According to PET-OMAD-S (machine-learned potential), tetragonal indium oxide InO (space group I4/mmm, #139) has a volume of the conventional unit cell of 146.0 Å³ and a number of atoms in the cell of 8.

According to r²SCAN, orthorhombic calcium palladium platinum phosphide Ca₄Pd₅PtP₆ (space group Immm, #71) has a volume of the conventional unit cell (Z = 2) of 568.0 Å³ and a volume per atom of 17.75 Å³.